crystal; space group; theory; conventional cell volume [Å³]; number of atoms in the cell
hexagonal In3Cu4Au; P-6m2, no. 187; PET-OMat-S (machine-learned potential); 145.7; 8